First-principles data

formula, space group, method, result
intermetallic PtAu5Zn6, Immm, r2SCAN meta-GGA, conventional cell volume (Z = 2) 369.1 Å³
Sc6ZnAlO2 (scandium zinc aluminum oxide), Fm-3m, r2SCAN meta-GGA, unit-cell volume 662.0 Å³; number of atoms in the cell 40
Al2In4N3As3, P3m1, r2SCAN meta-GGA, unit-cell volume 235.9 Å³; number of formula units Z 1
ZnHf2O5 (zinc hafnium oxide), Cmcm, SevenNet-l3i5 (machine-learned potential), conventional cell volume (Z = 4) 436.8 Å³
Ti3GaC, Pm-3m, DFT-LDA, cell volume V 68.22 Å³; number of formula units Z 1
FrLuSe2, R-3m, HSE06 hybrid DFT, "unit cell volume (hexagonal axes, Z = 3) 387.7 Å³; volume per atom 32.31 Å³"
In4Sb3Se, Pmm2, r²SCAN-L, conventional cell volume (Z = 1) 225.0 Å³
intermetallic ScZrRuRh, F-43m, DFT (PBEsol), unit cell volume (16 atoms) 264.5 Å³; volume per atom 16.53 Å³
germanium disulfide, P42/nmc, HSE06+D3, volume of the conventional unit cell (6 atoms) 138.0 Å³
W3NbS2Se6, P3m1, vdW-DF3-opt2, unit-cell volume (12 atoms) 242.0 Å³
O3-lithium cobalt oxide, -, DFT (PBEsol), volume of the conventional unit cell (hexagonal axes) 94.92 Å³; number of atoms in the cell 12
VAlO3 (vanadium aluminum oxide), P63/mmc, DFT (PBEsol), unit cell volume (Z = 2) 96.26 Å³
intermetallic Y3Au2CuAl3, P-62m, r²SCAN+rVV10, volume of the conventional unit cell 180.4 Å³; number of formula units Z 1
intermetallic Ba2Pd3CuGa4, P-4m2, r2SCAN meta-GGA, cell volume 211.1 Å³; number of formula units Z 1; volume per atom 21.11 Å³
NpTi2O6 (neptunium titanium oxide), C2/m, r²SCAN+U, volume of the unit cell (18 atoms) 223.6 Å³
tungsten disulfide, Pa-3, rev-vdW-DF2, conventional cell volume 205.1 Å³; number of atoms in the cell 12